First-principles data

Crystal, Space group, Method, Volume of the unit cell (hexagonal axes) [Å³], Number of formula units Z, Volume per atom [Å³]
Ta2V3Mo, R-3m, PET-OMAD-S (machine-learned potential), 271.7, 3, 15.10